compound  symmetry  case  theory  remark  result  observed
Mg2SrSb2  P-3m1  -  r2SCAN with spin–orbit coupling  The undoped crystal's own electrons and holes change the coefficient by 10 μV/K or more up to 10¹⁸ per cm³ at 900 K, and the second set's often at heavier doping and lower temperature too. Those values hang on the gap, and on giving electrons and holes the same relaxation time. r2SCAN usually makes a gap too narrow. HSE06 gives these bands a gap of 1.27 eV  intrinsic a-axis conductivity per unit relaxation time (σ_a/τ) at T = 600 K 0.00017 ×10¹⁸ per Ω m s; intrinsic a-axis conductivity per unit relaxation time (σ_a/τ) at T = 900 K 0.012 ×10¹⁸ per Ω m s; conductivity-to-relaxation-time ratio (undoped, c direction, 600 K) 8.1e-05 ×10¹⁸ per Ω m s; conductivity-to-relaxation-time ratio (undoped, c direction, 900 K) 0.0058 ×10¹⁸ per Ω m s  -
Sr4SiAs4  P4_2/nmc  -  r2SCAN+rVV10  -  3p orbital population per Si atom (occupied states) 2.6; 4s orbital population per As atom (occupied states) 1.7; mean energy of the filled arsenic 4s states measured from the valence band edge -9.81 eV; 4p orbital population per As atom (occupied states) 4.6; mean energy of the filled arsenic 4p states measured from the valence band edge -1.59 eV  -
TaO2 (tantalum(IV) oxide)  P2_1/c  (11-1) facet, top layer O, then O and Ta, from the bulk band edges  HSE06  -  E_vac − E_VBM 4.18 eV  -
Au3RuHf2  P4mm  -  r2SCAN  -  E_form -0.57 eV atom⁻¹  -
SrZnMnP2O8  P-1  -  r2SCAN+U shifted to the HSE06 gap  -  long-wavelength limit of the optical refractive index n_∞ 1.69; ε_∞ 2.86; optical constant n at 589 nm 1.71; long-wavelength birefringence 0.030; birefringence value (Δn) at λ = 589 nm 0.031; V_d 66  -
C13H14N2  P-1  -  r2SCAN+rVV10  -  nearest-neighbour H–N distance 1.03 Å; nearest-neighbour C–H distance 1.08 Å; nearest-neighbour C–N distance 1.33 Å; first-neighbor distance r(C–C) 1.38 Å  -
InBiO4  P2/c  -  r2SCAN shifted to the HSE06 gap  -  long-wavelength limit of the optical refractive index n_∞ 2.35; ε_∞ 5.54; optical constant n at 589 nm 2.45; long-wavelength birefringence 0.092; birefringence value (Δn) at λ = 589 nm 0.273; energy at which direct absorption first reaches 1 per micrometre 1.18 eV  -
Pt2La2Ca3  C2/m  -  r2SCAN  -  cohesion energy 4.35 eV atom⁻¹; crystal density 6.02 g/cm^3; ΔH_f (incl. SOC) -0.692 eV atom⁻¹  -
Fe3MnW2  R-3m  -  r2SCAN  -  Mn-site μ_spin magnitude (incl. SOC) 2.71 μ_B; Fe-site μ_spin magnitude (incl. SOC) 2.39 μ_B  -
4H-carborundum  P6_3mc  F_i–N_C complex  HSE06  -  metastable (2+/1+) CTL above the VBM 1.34 eV; metastable (2+/1+) CTL below the CBM 1.80 eV  -
α-BaHfP2O8  -  -  r2SCAN  -  electron polaron coupling constant α 5.92; mean polar LO phonon energy 45 meV  -
ScY3O6  Ia-3  600 K  r2SCAN  -  wavenumber below which vibrational modes carry 50% of the heat current 64 cm⁻¹; wavenumber below which vibrational modes carry 90% of the heat current 147 cm⁻¹  -
AuAgS2  C2/m  600 K  r2SCAN+rVV10  -  force from third-order IFCs as % of that from second-order IFCs at classical thermal displacements 28; percent of heat-carrying phonon scattering due to four-phonon processes 41; percentage contribution of tunneling to thermal conductivity 9  -
WTa3  P4/mmm  (110) facet, top layer TaW, then 2 Ta  r2SCAN  -  workfunction 3.85 eV  -
NiCo3RhNb  R3m  -  PET-OMat-S (machine-learned potential)  -  Hill shear modulus 93.19 GPa; Young's modulus (Voigt–Reuss–Hill average) 243.3 GPa; maximum phonon frequency at Γ (simulation cell) 374.0 cm⁻¹; E_mix (ref. NbRhNi4 and NbRhCo4, both F-43m) 10.07 meV per atom; Hill-averaged Poisson ratio 0.305; polycrystalline longitudinal sound velocity 5.886 km s⁻¹  -
NiLa2Si2  C2/m  -  r2SCAN  -  principal EFG component V_zz at the Ni site 6.36 ×10²¹ V/m²; η of the EFG at Ni 0.21; size of the Ni NMR quadrupolar coupling C_Q 24.9 MHz; position of the highest-frequency peak in the nickel NQR spectrum 12.5 MHz  -
anticotunnite dicesium selenide  -  -  r2SCAN+rVV10  -  hydrostatic pressure coefficient of the energy gap 229 meV/GPa; theoretical volumetric deformation potential of the energy gap -2.96 eV; theoretical dE_g^dir/d ln V -3.99 eV; bulk modulus under hydrostatic loading 12.9 GPa  -
Cd3Se2S  Cc  hole transport  HSE06 with spin–orbit coupling  -  maximum S²σ/τ at 300 K 7.3 ×10¹⁰ W/(m K² s); maximum S²σ/τ at 600 K 24 ×10¹⁰ W/(m K² s); maximum S²σ/τ at 900 K 43 ×10¹⁰ W/(m K² s)  -
CaCN2 (calcium carbodiimide)  R-3m  Li_Ca center, at the chemical potential limit most favorable to the defect  r2SCAN with HSE06 band edges  further charges may be stable  midgap formation energy 1.39 eV  -
V2AsN  P63/mmc  -  r2SCAN  The state that began with all its spins parallel has moments of quite other sizes, and lies 43 meV per spin above this order in r2SCAN, which is far less than in the model. So its spins don't follow the model, and none of these values can be relied on  Θ_CW -290 K  -
Mg2CaAs2  P-3m1  V_Ca^{×} center, in the calcium-rich limit  r2SCAN  -  E_f (unrelaxed) 5.36 eV; change in net magnetisation 0.0 μ_B  -
GaAlNp  P6/mmm  (2,2) superlattice  PBEsol+SOC  -  magnetic moment per atom 0.99 μB/atom  -
Mn3N  P6_322  -  r2SCAN  not the ground state  softest optical mode frequency at q = 0 (negative if unstable) 148.2 cm⁻¹  -
Pu2O2BrCl  P4mm  -  r2SCAN+rVV10  -  E_form -3.05 eV atom⁻¹  -
P4/nmm ZrSiS(001) on C2/c Rb2PaF7(20-1)  -  -  r2SCAN+rVV10  -  shortest interfacial contact distance 2.25 Å; interface dipole potential 0.360 eV  -
full-Heusler GaFeCo2  -  -  r2SCAN  -  largest local moment 2.95 μ_B; μ_0M_s 1.32 T; modulus of the electron spin polarization P(E_F) 6.4 %  saturation moment per atom = 1.29 μB
TlCO2H  Pnna  (001) surface, 5.8 Å film  PBEsol  -  surface energy σ 0.21 J m⁻²  -
RhNi6Cr2  Fmmm  -  r2SCAN  metallic, and in good metals electrons carry most of the heat  Pugh's ratio B/G 1.84; speed of sound (longitudinal) 5.95 km s⁻¹; transverse acoustic velocity 3.34 km s⁻¹; v_m 3.72 km s⁻¹; Debye temperature 492 K; κ_L,min 1.4 W/(m·K)  -
CuIrNi2Sc4  R-3m  (11-20) facet, top layer CuIrNi2Sc4, then CuIrNi2Sc4  r2SCAN  -  mean tensile surface stress (τ_11 + τ_22)/2 1.7 N/m  -
La5Sb4Te  Immm  -  r2SCAN+rVV10  -  E_form -1.62 eV atom⁻¹  -
Sc4PAsBi2  P2/m  -  BEEF-vdW  -  DOS near E_F (about ±0.2 eV) 0.365 states/eV per atom  -
SiSe2 (silicon(IV) selenide)  Ibam  fixed SiS2 cell  HSE06+D3(BJ)  -  theoretical E_gap 2.20 eV  unstrained SiSe2 (phase not stated): band gap = 2.4 eV